crystal  symmetry  system  method  result
MgHgSe2  Pmn2_1, No. 31  -  r2SCAN+rVV10 and r2SCAN  band center of the strongest IR absorption 277 cm^-1; intensity of the strongest IR band 234 km/mol; total infrared absorption intensity 981 km/mol; largest ω_LO among the polar modes 315 cm^-1
CoZnSb  F-43m, No. 216  -  DFT-r2SCAN  ω_p 6.18 eV; root-mean-square Fermi velocity 5.96 ×10⁵ m/s; ρ·λ 7.83 ×10⁻¹⁶ Ω m²
Ga2AsSb(001) covered by Gd  -  -  DFT-r2SCAN  interfacial energy σ -3.25 J m-2
NiGe2  C2/m, No. 12  -  DFT-PBEsol  Debye temperature from elastic constants 358.0 K
ordered ZrZnGa0.5Al0.5  P-6m2, No. 187  -  DFT-r2SCAN  bulk resistivity times mean free path along the axis where the product is largest 28.6 ×10⁻¹⁶ Ω m²
TiSn15O32  Fmmm, No. 69  (0 1 0) surface plane  DFT-r2SCAN  E_surf 1.38 J m-2
BeCdGe2As4  I-4  -  SevenNet-0 (machine-learned potential)  lowest zone-centre optic mode frequency (negative when imaginary) 55.13 cm^-1
Ba2Au3ZnGa4  P-4m2, No. 115  -  DFT-r2SCAN  CIELAB lightness L* 84; CIELAB a* -1; CIELAB b* 5; chroma (C*_ab) 5